{"formula": "orthorhombic AlMgLa2", "sg": "No. 44", "xc": "DFT (r2SCAN)", "perceptual lightness L*": 84, "CIELAB red-green coordinate a*": 0.00, "colour coordinate b*": 5, "chroma (C*_ab)": 5}
{"formula": "Zr2Ti4Au3N3", "sg": "C2/c", "xc": "DFT (r2SCAN)", "average QTAIM charge of Zr [e]": 1.77, "average QTAIM charge of Ti [e]": 1.56, "average QTAIM charge of Au [e]": -1.32, "average QTAIM charge of N [e]": -1.94}